| Formula | Space group | Theory | Volume of the unit cell (Z = 2) [Å³] |
|---|---|---|---|
| Y3Mg4Al2 | C2/m | PET-OMat-S (machine-learned potential) | 438.7 |